Computed values

| crystal | space group | system | functional | result | measured |
|---|---|---|---|---|---|
| molybdenum trioxide | P$\bar{1}$, no. 2 | - | r2SCAN+rVV10 | ΔH$_{f}$ -2.06 eV/atom | MoO3 (Pnma): formation enthalpy -714 kJ/mol |
| ordered LiBr$_{0.25}$Cl$_{0.75}$ | Pm$\bar{3}$m, no. 221 | - | HSE | calculated bandgap 7.30 eV | - |
| Nb1 Ta2 | Cmme, no. 67 | - | GGA-PBE | cell volume per atom 18.2 Å³/atom | - |
| Ag1 Al1 | R$\bar{3}$m, no. 166 | - | PET-OMAD-S (machine-learned potential) | G$_{Hill}$ 31.59 GPa; E$_{Hill}$ 85.49 GPa; elastic tensor component C$_{11}$ 129.0 GPa; elastic tensor component C$_{12}$ 77.60 GPa; elastic tensor component C$_{13}$ 71.26 GPa; elastic tensor component C$_{33}$ 181.6 GPa | - |
| ordered K$_{0.5}$Na$_{0.5}$CuO$_{2}$ | Cmcm, no. 63 | - | HSE | calculated smallest valence-to-conduction band separation at the same k-point 2.85 eV | - |
| Sb2O2(SO4) | P21212 | no spin | GGA-PBE | cell volume per atom 17.4 Å³/atom | - |
| MgZnO2 | P-4m2 | -1% biaxial strain in the (100) plane | PBE0@PBE | calculated bandgap 4.49 eV | Mg0.5Zn0.5O (alloy): band gap 4.5 eV (film, metastable solid solution) |
| As2 B1 In4 Sb3 | Cm, no. 8 | Pb$_\text{In}$ (next to 4 Sb), substituted fraction x = 1/12 | GGA-PBEsol | substitution energy E$_{sub}$ 0.87 eV | - |
| Fe1 Mn2 Nb1 O6 | R3, no. 146 | - | r2SCAN+U | net spin moment 0.00 μB per atom | - |
| hexagonal zinc sulfide | - | - | PET-OMat-S (machine-learned potential) | lowest optical phonon frequency at Γ (imaginary shown as negative) 75.12 cm⁻¹; lattice thermal conductivity at 300 K, averaged over x, y and z 32.49 W m-1 K-1; κ$_{L}$ (⊥ c, 300 K) 32.47 W m-1 K-1; lattice thermal conductivity parallel to c (300 K) 32.54 W m-1 K-1; directionally averaged lattice thermal conductivity at 300 K without isotope scattering 35.75 W m-1 K-1 | ZnS (phase not stated): thermal conductivity 27 W/(m K) (300 K, pulse method); ZnS (wurtzite, P63mc): thermal conductivity 27 W/(m K) (in the basal plane); ZnS (zincblende, F-43m): thermal conductivity 26.4 W/(m K) (273 K, mineral) |
| Ir1 Mn1 Na2 O6 | R3, no. 146 | transition: Néel | PBE+U linear response, Monte Carlo | AFM transition temperature T_N from linear-response J$_{ij}$ 209 K | - |
| Pt2 S3 Tl1 | P6$_{3}$mc, no. 186 | - | r2SCAN+rVV10 | min ω$_{opt}$(Γ) 26 cm⁻¹; wavenumber of the highest vibrational mode at the Brillouin zone center with TO–LO splitting 357 cm⁻¹ | - |
| Cs1 F6 K1 Pt1 | F$\bar{4}$3m, no. 216 | uniaxially strained by +3% along [111] | GGA-PBE | elastic strain energy -0.162 meV per atom; stress along the uniaxial loading direction (positive for tension) -0.033 GPa | - |
| calcium metaantimonate | P321, no. 150 | - | r²SCAN | CBM effective mass 0.39 m_0 | - |
| Li3 O5 V2 | P1, no. 1 | - | r2SCAN+U | maximum local magnetic moment 1.40 Bohr magnetons; magnetic polarization J 0.00 T; min(E$_{non}$-FM) − E$_{FM}$ -24 meV per magnetic atom | - |
| ordered TiTa$_{0.5}$Nb$_{0.5}$C$_{2}$ | P4/mmm, no. 123 | - | r²SCAN | elastic tensor component C$_{33}$ 653.2 GPa; elastic tensor component C$_{44}$ 203.0 GPa; Poisson's ratio (Hill) 0.200; longitudinal sound velocity v$_{l}$ (polycrystalline) 8.558 km s⁻¹; aggregate shear-wave velocity V$_{S}$ 5.242 km s⁻¹; Debye temperature from elastic constants 782.0 K | - |